Computed values

At the r2SCAN meta-GGA level, FePt2Au (space group P4/mmm) shows a net moment m per formula unit of 4.08 μ_B.